DFT results

PbSiO4 (space group I-4) by DFT (PBEsol) -> wavenumber of the lowest-lying optical phonon at the Brillouin zone centre (negative if imaginary) 117.9 cm-1
Au9Zn4 (space group I4/m) by r2SCAN meta-GGA -> Im ε_inter at ħω = 3 eV 7.1, Im ε_inter at ħω = 5 eV 4.5
LaGd(PO4)2 (space group I-4m2) by r2SCAN meta-GGA -> Bader partial charge averaged over La sites 2.28 e, Bader partial charge averaged over Gd sites 2.30 e, Bader partial charge averaged over P sites 3.87 e, Bader partial charge averaged over O sites -1.54 e
tungsten disilicide (110)/single-layer molybdenum ditelluride junction by r2SCAN+rVV10 -> energy per unit area to separate the interface into unrelaxed slabs 0.974 J m-2, vertical distance between the monolayer and the surface 2.79 angstrom, work function Φ of the contact 4.32 eV